Computed values

crystal, space group, method, remark, result
Zn4SSe3, R3m, DFT (PBEsol), -, "unit cell volume (hexagonal axes, 24 atoms) 517.0 Å³"
PbCdRh3S2, R-3m, DFT (r2SCAN), -, "unit cell volume (hexagonal axes, Z = 3) 386.2 Å³"
defect chalcopyrite zinc thiogallate, I-4, optB86b-vdW, -, unit cell volume 291.3 Å³; number of formula units Z 2; volume per atom 20.81 Å³
RbVBr3, P63/mmc, DFT (PBE), -, unit cell volume 313.6 Å³; number of formula units Z 2; volume per atom 31.36 Å³
Cu4As6N12O, I-43m, MACE-MPA-0 (machine-learned potential), -, unit cell volume (46 atoms) 582.3 Å³
Au3AgPd4V4, C2, DFT (PBEsol), doubtful, cell volume V 351.1 Å³; number of atoms in the cell 24
AlAgTeSe, I2_12_12_1, HSEsol, -, unit cell volume (16 atoms) 429.0 Å³
KCs3H4, Pm-3m, PET-OMAD-S (machine-learned potential), -, conventional cell volume 230.1 Å³; number of atoms in the cell 8
VS2 (vanadium disulfide), I-42d, DFT (PBE), -, unit cell volume (12 atoms) 303.0 Å³
SiSe (silicon monoselenide), Cmcm, r²SCAN+D4, -, unit cell volume (8 atoms) 197.8 Å³
Al3P2As, P3m1, DFT (PBE), -, cell volume (Z = 1) 130.3 Å³
cubic silicon pyrophosphate, Pa-3, HSE06+D3, -, cell volume V 443.6 Å³; number of atoms in the cell 40
Ti3AlN5, Pm, DFT (r2SCAN), -, cell volume V 806.4 Å³; number of formula units Z 8
Au3In, Pm-3m, optB86b-vdW, -, cell volume V (Z = 1) 73.82 Å³
CrFeCo4Al2, R-3m, SevenNet-0 (machine-learned potential), -, "unit cell volume (hexagonal axes, Z = 3) 278.4 Å³"
Au3Zn7Cu, Cm, PET-OMat-S (machine-learned potential), -, volume of the unit cell 334.6 Å³; number of atoms in the cell 22; volume per atom 15.21 Å³